First-principles data

Compound; Space group; Functional; Remark; Result
InGaF4; Cmcm, orthorhombic; r²SCAN; -; "energy above the hull (EAH) 29 meV/atom; cohesion energy 3.99 eV atom⁻¹; mass density 4.57 g/cc"
C16H14N4NiO6S4; P-1, triclinic; r2SCAN+rVV10; -; "energy above the hull (EAH) 299 meV/atom; cohesion energy 4.87 eV atom⁻¹; mass density 1.85 g/cc"
AgCrF5; C2/m; r2SCAN+U; -; "energy above the hull (EAH) 33 meV/atom; mass density 4.28 g/cc"
Be2InO2(PO4); C2/c; r²SCAN; -; "energy above the hull (EAH) 81 meV/atom; cohesion energy 5.51 eV atom⁻¹; mass density 3.86 g/cc"
Ba7H12At2; P-6, hexagonal; r²SCAN; -; "energy above the hull (EAH) 11 meV/atom; mass density 5.09 g/cc; formation energy per atom including spin-orbit coupling -0.804 eV atom⁻¹"
C32H24N2O2; C2, monoclinic; r2SCAN+rVV10; -; "energy above the hull (EAH) 196 meV/atom; cohesion energy 5.34 eV atom⁻¹; mass density 1.34 g/cc"
ZnMnO3; Pnma, orthorhombic; r2SCAN+U; -; "energy above the hull (EAH) 95 meV/atom; mass density 6.07 g/cc"
Ce2Ti2SiO9; C2/m; r2SCAN+U; -; "energy above the hull (EAH) 1 meV/atom; mass density 5.28 g/cc"
Rb3Cu2ZnF9; C2, monoclinic; r2SCAN+U; -; "energy above the hull (EAH) 14 meV/atom; mass density 4.92 g/cc"
Tl2CuHgCl5; Cmc21, orthorhombic; r2SCAN+rVV10; -; "energy above the hull (EAH) 24 meV/atom; cohesion energy 2.75 eV atom⁻¹; mass density 6.09 g/cc; formation energy per atom including spin-orbit coupling -0.916 eV atom⁻¹"
RbLiPuO3; P21/m, monoclinic; r2SCAN+U; -; "energy above the hull (EAH) 22 meV/atom; mass density 6.29 g/cc"
PmScNpO6; P-31c, trigonal; r²SCAN; 4f levels left out; "energy above the hull (EAH) 10 meV/atom; mass density 6.70 g/cc; total magnetic moment without the 4f contribution 1 μB per formula unit"
La2CeBr6; C2/m; r2SCAN+rVV10; -; "energy above the hull (EAH) 81 meV/atom; cohesion energy 4.38 eV atom⁻¹; mass density 5.00 g/cc"
CsPbMgCl6; P312, trigonal; r2SCAN+rVV10; -; "energy above the hull (EAH) 106 meV/atom; cohesion energy 3.23 eV atom⁻¹; mass density 3.16 g/cc; formation energy per atom including spin-orbit coupling -1.695 eV atom⁻¹"
NaSrCrO4; P21/m, monoclinic; r2SCAN+U; -; "energy above the hull (EAH) 26 meV/atom; mass density 3.65 g/cc"
SrPuRuO6; P-31c, trigonal; r2SCAN+U; -; "energy above the hull (EAH) 72 meV/atom; mass density 6.47 g/cc"